At the r2SCAN level, CdKRb2F6 in P2_1/c shows a mean Bader basin volume (Rb) of 27.0 Å³, a mean Bader basin volume (K) of 18.3 Å³, a mean Bader basin volume (Cd) of 12.7 Å³ and a mean Bader basin volume (F) of 17.5 Å³.

At the r²SCAN+U level, NiLi3OF3 in P4/mmm shows an electron effective mass of 15.00 electron masses.